Within r2SCAN+SOC, Ge at the Si position (Ge_Si) (4-fold site) in Sr₂Cu₄ZnSi₃ [C222] (sublattice concentration 1/9) is found to have a density of states within about 0.4 eV of the Fermi energy of 0.381 states/eV per atom. Within r2SCAN, a neutral Ag antisite on the Al site (Ag_Al) (site 4 of 4) in AgCuAl₄ [P3m1] (cell size N_atoms = 24) is found to have a density of states within about 0.4 eV of the Fermi energy of 0.308 states/eV per atom.